First-principles data

According to HSE06, a (2 0 1) slab of Sr6Sc2Al4O15 [C2, no. 5] (top layer O (out of SrAlO), then SrO, SrAl (out of SrAlO) and O, from the bulk band edges) has a surface IP of 7.07 eV.
According to HSE06, the (100) surface of Bi6MgO8(SO4)2 [C2] (ending in O over O, from the bulk band edges) has a surface IP of 6.53 eV.
At the r²SCAN level, a (1 0 0) slab of Cd4AsSe2I [I-42m, no. 121] (thickness t = 6.2 Å) shows a surface IP of 5.64 eV.
According to r2SCAN+rVV10, a (1 1 0) slab of MgBeSe2 [Pna21, no. 33] has a surface IP of 6.63 eV.
At the r²SCAN level, a (0 1 0) slab of ordered Hg0.25Zn0.75S [Pmn21, no. 31] shows a surface IP of 6.10 eV.
According to r²SCAN, an ultrathin sheet of ordered Hf0.5Zr0.5STe has an IP of 5.17 eV.
According to HSE06, the (001) surface of Sn2P2S6 [P21/c] (ending in S over Sn, from the bulk band edges) has a surface IP of 6.20 eV.
At the r2SCAN+rVV10 level, a (0001) slab of Ga2S3 [P-3m1, no. 164] shows a surface IP of 6.86 eV.
At the HSE06 level, a (0 0 1) slab of monoclinic RuP4 (top layer P, then Ru, from the bulk band edges) shows a surface IP of 5.60 eV.
At the HSE06 level, a (0 1 1) slab of NaLuP2S6 [P-1, no. 2] (top layer S, then Na, from the bulk band edges) shows a surface IP of 6.50 eV.
According to HSE06, a (21-31) slab of Zn2SiO4 [R-3, no. 148] (top layer Zn, then Zn and 3 O, from the bulk band edges) has a surface IP of 8.18 eV.
According to r²SCAN, a (0 1 0) slab of ordered Sr0.75Ca0.25SnO3 [Pm, no. 6] (top layer O, then O and 2 Sn, from the bulk band edges) has a surface IP of 6.33 eV.
According to r²SCAN, the (10-11) surface of La3YO6 [R-3] (ending in half a plane of Y over O, from the bulk band edges) has a surface IP of 4.06 eV.
When SiC (cubic, F-43m) is measured, the surface ionisation energy is 7 eV (photoemission threshold). According to r2SCAN+rVV10, the (110) surface of 3C-SiC [F-43m] has a surface IP of 5.70 eV.
According to r²SCAN, a (1 3 0) slab of Hg5O4Cl2 [Ibam, no. 72] (top layer Cl (out of Hg2Cl), then Cl, HgO2, 2 O, Hg, 2 Hg (out of Hg2Cl) and 2 Hg, from the bulk band edges) has a surface IP of 6.82 eV.
At the r²SCAN level, a (01-12) slab of AuAlS2 [R-3m, no. 166] shows a surface IP of 6.28 eV.